First-principles data

Q: What does DFT (PBEsol) give for Co2SSe in I-42d?
A: The volume of the conventional unit cell is 254.4 Å³ and the number of formula units Z is 4.

Task: estimate the r²SCAN+rVV10 result for Sn2SBr2 in P-3m1.
Answer: volume of the conventional unit cell (Z = 1) 148.7 Å³ and volume per atom 29.73 Å³

Q: What does r²SCAN+D3(BJ) give for alpha-Sn in Fd-3m?
A: The volume of the conventional unit cell is 278.9 Å³, the number of atoms in the cell is 8 and the volume per atom is 34.86 Å³.

Q: What does DFT (PBE) give for O7S2Sn in C2, monoclinic?
A: The unit-cell volume (20 atoms) is 354.6 Å³ and the volume per atom is 17.73 Å³.